Calculated properties

monoclinic HfTiV2Si4 (space group Pm)
functional: GGA-PBEsol
unit cell volume: 114.4 Å³
number of formula units Z: 1
volume per atom: 14.30 Å³

triclinic AgAl3 (space group P-1)
functional: r²SCAN
unit cell volume (8 atoms): 131.0 Å³
volume per atom: 16.37 Å³

triclinic Ge4Ir4O5 (space group P-1)
functional: r²SCAN
unit-cell volume (26 atoms): 433.2 Å³

stannite Cu2MnSnSe4 (space group I-42m)
functional: MACE-MPA-0 (machine-learned potential)
cell volume V (16 atoms): 388.7 Å³

trigonal Cs2MgVCl6 (space group P-3m1)
functional: r2SCAN+rVV10
unit-cell volume (10 atoms): 270.9 Å³

cubic LiMgCoPb (space group F-43m)
functional: r²SCAN
remark: doubtful
unit cell volume: 277.3 Å³
number of atoms in the cell: 16

monoclinic KLiF2 (space group C2/m)
functional: PET-MAD-S 1.6 (machine-learned potential)
volume of the conventional unit cell: 341.5 Å³
number of formula units Z: 6

trigonal Nb2SeS3 (space group P3m1)
functional: r2SCAN+rVV10
conventional cell volume: 121.4 Å³
number of formula units Z: 1

monoclinic molybdenum diphosphide (space group C2/m)
functional: SG4
volume of the unit cell: 170.2 Å³
number of atoms in the cell: 12

wurtzite BeO (space group P63mc)
functional: r²SCAN
unit-cell volume: 27.49 Å³
number of formula units Z: 2

tetragonal Co2PtPd (space group P4/nmm)
functional: PET-OMat-S (machine-learned potential)
unit-cell volume (Z = 2): 106.5 Å³

cubic TiNb2Mo (space group F-43m)
functional: PET-OMat-S (machine-learned potential)
cell volume (Z = 4): 274.2 Å³
volume per atom: 17.14 Å³

triclinic TaNb3N4O4 (space group P1)
functional: GGA-PBEsol
unit cell volume: 126.7 Å³
number of atoms in the cell: 12

Be2Zn3S4Se (space group I-4m2)
functional: vdW-DF2
cell volume V (Z = 2): 390.3 Å³

tetragonal Ti5WCo4 (space group P4/mmm)
functional: r2SCAN+rVV10
unit cell volume (Z = 1): 134.0 Å³

rhombohedral Cs2NaAs3O9 (space group R3)
functional: r²SCAN
unit cell volume (hexagonal axes, Z = 3): 853.6 Å³
volume per atom: 18.97 Å³